Simulation summary

formula & symmetry & functional & mean interband ε2 from 800 to 2500 nm \\
\hline
Mo2Fe3B2 & Cmmm & r²SCAN & 35 \\
TaNiGe & Pnma & r²SCAN & 30 \\
LaMgIn5 & P4/mmm & r²SCAN & 58 \\
monoclinic Ru$_{2}$Ba$_{2}$Ge$_{2}$N & C2/m & r²SCAN & 20 \\
tetragonal ZnCuRhTi & I-4m2 & r²SCAN & 37 \\
tetragonal Sn$_{9}$Ca$_{2}$Sr & P4/mmm & r²SCAN & 92 \\
monoclinic SnIn$_{3}$Sr$_{2}$ & Cm & r²SCAN & 30 \\
CaLaMg & P4/nmm & r²SCAN & 43 \\
tetragonal Ag$_{4}$Mg$_{3}$Ca & P4/mmm & r²SCAN & 34 \\
Sc2Si3 & Fdd2 & r²SCAN & 45 \\
monoclinic Au$_{8}$Ag$_{2}$Y & C2/m & r²SCAN & 55 \\
tetragonal Ru$_{5}$WY$_{2}$B$_{2}$ & P4/mbm & r²SCAN & 26 \\